DFT results

Within LDA, Ti6Al2C [Fm-3m] is found to have a total magnetic moment of 0.00 μB/formula unit. Within LDA, Ca₂CoRh₃ [R3̄m, rhombohedral] (remark: another spin order may be lower) is found to have a total magnetic moment of 1.51 μB/formula unit. Within r2SCAN, rhombohedral Y2Fe17 [R-3m] is found to have a total magnetic moment of 42.98 μB/formula unit. Cs₃CuS₂ [R3̄c, rhombohedral] was studied in r²SCAN+rVV10, where its total magnetic moment equals 0.00 μB/formula unit. Within r²SCAN+U, Sr2TaVO6 [P4/mbm] is found to have a total magnetic moment of 0.00 μB/formula unit. Ni2ZnGe3 [C2221] was studied in r2SCAN, where its total magnetic moment equals 0.00 μB/formula unit. Within r2SCAN, LaNiGe [I4₁md, tetragonal] is found to have a total magnetic moment of 0.00 μB/formula unit. Within PBEsol, MnNi3 [P4/mmm] (remark: another spin order may be lower) is found to have a total magnetic moment of 2.98 μB/formula unit.